| Crystal | Symmetry | Theory | Remark | Net moment [μB/formula unit] |
|---|---|---|---|---|
| MgCdO2 | R-3m | HSEsol | - | 0.00 |
| tetragonal Th2O2NF | P-4m2 | HSE | - | 0.00 |
| rhombohedral AuNi3Si6 | R-3m | r²SCAN | - | 0.00 |
| TiPdPb | P-4m2 | r²SCAN | - | 0.00 |
| rhombohedral InZnAsSe | R3m | r2SCAN+rVV10 | - | 0.00 |
| orthorhombic Al2Te3 (aluminium telluride) | Cmc21 | r²SCAN | - | 0.00 |
| orthorhombic FeMnP2 | Pmn21 | GGA-PBE | - | 0.90 |
| orthorhombic Al5Ti2Ge | Cmmm | GGA-PBEsol | - | 0.00 |
| Pb2NiWO6 | Fm-3m | GGA-PBEsol | other calculations of this phase find no net moment | 2.0 |
| tetragonal Cu3Co3Fe2 | P4mm | GGA-PBEsol | another spin order may be lower | 9.80 |
| trigonal Au2NbTi2B4 | P-3m1 | r²SCAN | - | 0.00 |
| RbKAl2Ge2 | P-3m1 | r²SCAN | - | 0.00 |
| monoclinic CuCeS2 | P21/c | r²SCAN | the magnetic order is undecided | 1.0 |
| monoclinic AsIO5 | Cc | r²SCAN | - | 0.00 |
| In2CrBr4 | Cmce | r2SCAN+rVV10 | - | 4.00 |
| MnSO4 | Cmcm | BLYP+U | other calculations of this phase find no net moment | 5.00 |